[PW91] PbSrHfTiO6 (Pmm2): cell volume (10 atoms) = 135.9 Å³
[r2SCAN+rVV10] holmium phosphide (Ho6P5) (C2/m): unit cell volume (22 atoms) = 519.4 Å³, volume per atom = 23.61 Å³
[PBE] LiNbO3-type nickel titanate: unit cell volume (hexagonal axes, Z = 6) = 306.5 Å³
[PBEsol] Zn-Bi compound Zn2Bi (P6/mmm): volume of the conventional unit cell = 61.04 Å³, number of formula units Z = 1
[r2SCAN-L] KFeS3 (R-3m): unit cell volume (hexagonal axes) = 637.3 Å³, number of atoms in the cell = 30
[r2SCAN] ordered Hf0.5Ti0.5Ge2 (Amm2): volume of the unit cell (12 atoms) = 203.5 Å³
[r2SCAN+rVV10] Rb2PuBr4F2 (C2/m): cell volume = 532.1 Å³, number of formula units Z = 2
[r2SCAN] iridium germanide (IrGe2) (Pnnm): unit cell volume = 102.8 Å³, number of atoms in the cell = 6